DFT results

Ba15CdHf4Ti12O48 (Cm) by HSE06 → volume of the unit cell 2123 Å³, number of formula units Z 2, volume per atom 13.27 Å³
Ti6CO2 (P-31m) by mBEEF → conventional cell volume (9 atoms) 111.2 Å³
calcite-type aluminium orthoborate (R-3c) by PBEsol → conventional cell volume (hexagonal axes) 238.3 Å³, number of atoms in the cell 30
pyrochlore Ho2Mn2O7 by r2SCAN+U → volume of the conventional unit cell 963.6 Å³, number of atoms in the cell 88